Na2HgGeS4 (I-42m) by GGA-PBEsol => lowest ω_opt(Γ) (< 0 if imaginary) 43.26 cm^-1
rhombohedral ordered Cd0.4Zn0.6O (R3m) by GGA-PBEsol => lowest ω_opt(Γ) (< 0 if imaginary) 27.67 cm^-1, κl,avg (300 K) 6.506 W/mK, basal-plane (⊥ c) lattice thermal conductivity at T = 300 K 8.364 W/mK, orientation-averaged phonon thermal conductivity at 300 K for isotopically pure material 6.742 W/mK